Formula, Symmetry, Theory, Blueshift of the highest-frequency Raman-active mode under 1% linear compression [cm^-1]
SmPtGe, Pnma, r2SCAN, 10.2